formula & space group & case & method & remark & result \\
\hline
Ga$_4$TiO$_8$ & C2/m & valence-band holes & HSE06+SOC & The holes are so heavy that they may hop rather than move in bands, which the calculation assumes & max. power factor/τ (T = 300 K) 8.8 ×10¹⁰ W/(m K² s); max. power factor/τ (T = 600 K) 23 ×10¹⁰ W/(m K² s); max. power factor/τ (T = 900 K) 33 ×10¹⁰ W/(m K² s) \\
Fe4Co & I4/m & - & r2SCAN meta-GGA & - & ε$_1$ at 633 nm -1.8; ε$_2$ at 633 nm 19 \\
CrPtB & Cmcm & - & r2SCAN meta-GGA & - & maximum sphere-projected spin moment 2.30 μ_B \\
Hf$_4$ZnN$_2$ (023) & Cmcm & - & r2SCAN+rVV10 & - & surface energy γ 2.42 J/m2 \\
Mg$_3$In$_7$ & C2/m & - & r2SCAN meta-GGA & - & DOS(E$_F$) 0.37 per eV per atom \\
crystalline Ta$_3$MoN$_4$/ZrO$_2$, with 7 interfacial O atoms per nm² & - & - & r2SCAN meta-GGA & a learned potential made the glass & vacuum work function of the separated metal slab 6.819 eV \\
Hf3Zr3MnTe2 & P-62m & - & r2SCAN meta-GGA & - & mean atomic volume 21.1 Å³ per atom \\
Ba$_{12}$Ag$_6$Ga & Im$\bar{3}$ & - & r2SCAN meta-GGA & - & electron count per formula unit in the interstitial region 0.83 \\